DFT results

| Formula | Space group | System | Theory | Remark | Result |
|---|---|---|---|---|---|
| FeCo2AlC | P4/mmm | - | DFT-PBEsol | - | magnetic moment 0.19 μB/atom |
| ZnBeSe2 | Pna21 | - | DFT-r2SCAN | - | largest Pockels coefficient 1.22 pm/V; largest n3r 18.1 pm/V; largest n3r over the permittivity along the field 2.04 pm/V |
| Sr2PdAgP2 | P-6m2 | - | DFT-r2SCAN | - | reflectance (450 nm) 38 %; reflectance (550 nm) 31 %; reflectance (633 nm) 25 %; reflectance (650 nm) 24 % |
| CdZn5S6 | R3 | [11-20] axis strained uniaxially by +3% | PET-OMat-S+D3(BJ) (machine-learned potential) | - | energy relative to the unstrained cell 4.609 meV/atom; uniaxial stress, positive in tension 2.433 GPa |
| NaPrO2 | I41/amd | Cl on O's site | r2SCAN with HSE06 band edges | further charges may be stable | unpaired electrons (charge +1) 0.00; unpaired electrons (charge 0) 1 |
| NbSeI | R3m | - | r2SCAN+rVV10 | - | vibrational free energy (50 K) 28 meV/atom; vibrational free energy (100 K) 23 meV/atom; vibrational free energy (200 K) 2 meV/atom; vibrational free energy (298 K) -31 meV/atom; vibrational free energy (600 K) -173 meV/atom; vibrational free energy (1000 K) -422 meV/atom |
| TiMnRuSn | I-4m2 | - | DFT-r2SCAN | - | Neel temperature 421 K; mean field temperature 576 K; Curie Weiss temperature -863 K; magnon bandwidth 91 meV |
| AgPuF6 | R-3 | - | r2SCAN+U | - | energy above hull 97 meV/atom; density 5.25 g/cm³ |